First-principles data

* SrY2Se4 (Cmcm): hybrid DFT (HSE06) calculated band gap 1.77 eV
* CsI2 (C2/m): hybrid DFT (HSE06) calculated band gap 2.30 eV
* PtTe5 (P-3m1): r2SCAN+D4 calculated band gap 0.00 eV
* Li2SrB13 (Cmmm): hybrid DFT (HSE06) calculated band gap 0.87 eV